First-principles data

r2SCAN+rVV10 predicts that the (111) face of Sr2HfS4 in Pbam, orthorhombic (terminated by 2 S over Sr, from the bulk band edges) has a surface electron affinity of 2.65 eV.
PBEsol gives yttrium at the lanthanum position in Ca3LaPd4 in P4/mmm, tetragonal (1 in 4) a substitution energy of -0.32 eV.
PBEsol gives the (010) surface of Nb3Pd in Cmmm (6.6 Å film) a work function of 4.50 eV.
HSE06 predicts that RbScO2 in P63/mmc, hexagonal has a lowest optical phonon at the zone centre (negative if imaginary) of 67.70 cm⁻¹.
r2SCAN+rVV10 with HSE06 band edges predicts that an oxygen interstitial in CdI2-type nickel dioxide (in equilibrium with the phases into which the crystal would decompose) (remark: further charges may be stable) has a formation energy with Fermi level in mid gap of 1.63 eV.
HSE06 predicts that TlCrBr2F in P4/mmm, tetragonal has a theoretical band gap of 1.10 eV.
r2SCAN predicts that Co4Ni3Pd in C2/m, monoclinic has a formation energy of 0.04 eV per atom.
r2SCAN predicts that CuZnF5 in P21/c, monoclinic has a field gradient Vzz (Cu) of 3.26 ×10²¹ V/m², a field gradient's asymmetry (Cu) of 0.66, a quadrupole coupling size (Cu) of 17.3 MHz, a highest NQR line (Cu) of 9.27 MHz, a field gradient Vzz (Zn) of -5.78 ×10²¹ V/m² and a field gradient's asymmetry (Zn) of 0.54.